Simulation summary

[DFT (PBEsol)] Y2CoNi3Si4 (P-4m2, no. 115), +1.5% equibiaxial strain in (100), other strain components zero: mean distance to the nearest neighbour = 2.446 Å, shortest distance from Y to its first shell of neighbours = 3.002 Å, longest distance from Y to its first shell of neighbours = 3.134 Å
[r2SCAN meta-GGA] Ce2O2Cl5 (Cmmm), -2.25% biaxial strain in the (010) plane, other dimensions held: mean distance to the nearest neighbour = 2.440 Å, shortest distance from Cl to its first shell of neighbours = 2.766 Å, longest distance from Cl to its first shell of neighbours = 3.474 Å